First-principles data

## LiI [P4/nmm]
r2SCAN+D4 results
frequency of the lowest-lying optic mode at the zone centre: 69 cm-1
wavenumber of the highest vibrational mode at the Brillouin zone center with TO–LO splitting: 334 cm-1
smallest eigenvalue of the total (electronic + ionic) static dielectric tensor: 4.00

## Bi4GeTe7 [P-3m1]
r2SCAN+rVV10 results
frequency of the lowest-lying optic mode at the zone centre: 12 cm-1
wavenumber of the highest vibrational mode at the Brillouin zone center with TO–LO splitting: 153 cm-1